Simulation summary

| Crystal | Space group | Case | Functional | Remark | Substitution energy E_sub [eV] |
|---|---|---|---|---|---|
| La6Ir2CoAu | R3 | Ag substituting for Ir (next to 1 Au and 6 La), 1 in 6 | GGA-PBEsol | - | 1.3 |
| Pd5Al6 | C2/m | Zn substituting for Al (12-fold site), 1 in 30 | DFT-LDA | doubtful: it includes the strain energy of another functional's geometry | 0.5 |
| Sc3Rh2In3 | P-62m | Ag substituting for Rh, 1 in 6 | rev-vdW-DF2 | doubtful: it includes the strain energy of another functional's geometry | 0.9 |
| MgCd₂Zn₂O₅ | I4̄m2, #119 | copper incorporated on the zinc sublattice, 1 in every 10 substituted | HSE | doubtful: it includes the strain energy of another functional's geometry | 2.2 |
| MgLa₂HfO₆ | P2₁/c, #14 | nitrogen incorporated on the oxygen sublattice (site 1 of 3), 1 in every 24 substituted | GGA-PBEsol | - | 5.5 |